## monoclinic CuInCl4 (C2/m, No. 12)
PBE+D3(BJ) results
unit cell volume (Z = 2): 276.1 Å³

## monoclinic IrPt3Ge2Si2 (Pm, No. 6)
GGA-PBE results
unit cell volume: 126.4 Å³
number of atoms in the cell: 8

## ScNbO4 (Pnc2)
r2SCAN meta-GGA results
unit cell volume (Z = 2): 140.1 Å³

## hexagonal BaNiC2 (P-6m2, No. 187)
r2SCAN+rVV10 results
volume of the unit cell (4 atoms): 100.8 Å³
volume per atom: 25.20 Å³

## monoclinic Mo3SeS5 (Cm, No. 8)
DFT-LDA results
cell volume: 311.4 Å³
number of atoms in the cell: 18

## rhombohedral InAlN2 (R3m, No. 160)
PET-OMat-S (machine-learned potential) results
unit cell volume (hexagonal axes, 12 atoms): 159.0 Å³
volume per atom: 13.25 Å³

## rhombohedral KLiTlMgSbSe4 (R3m, No. 160)
r2SCAN+rVV10 results
conventional cell volume (hexagonal axes): 716.9 Å³
number of atoms in the cell: 27

## YAuGa (C2/m)
r2SCAN meta-GGA results
unit-cell volume: 247.6 Å³
number of formula units Z: 4
volume per atom: 20.63 Å³